Calculated properties

r²SCAN+rVV10 gives Bi8K2Se13 (C2/m) a 50 K vibrational entropy of 198 J/(mol K), a 100 K vibrational entropy of 469 J/(mol K), a 200 K vibrational entropy of 826 J/(mol K), a 298 K vibrational entropy of 1046 J/(mol K), a 600 K vibrational entropy of 1442 J/(mol K) and a 1000 K vibrational entropy of 1734 J/(mol K).